Within DFT-PBEsol, Ru (at 3 GPa) is found to have a relative change in volume ΔV/V_0 of -0.842 %.
CaMg2Sb2 [P-3m1] (at 3 GPa) was studied in DFT-PBEsol, where its relative change in volume ΔV/V_0 equals -6.035 %.
TaP [I41md] (at 8 GPa) was studied in DFT-PBEsol, where its relative change in volume ΔV/V_0 equals -3.341 %.
Within DFT-PBEsol, epsilon-ZrH2 [I4/mmm] (at 5 GPa) is found to have a relative change in volume ΔV/V_0 of -3.345 %.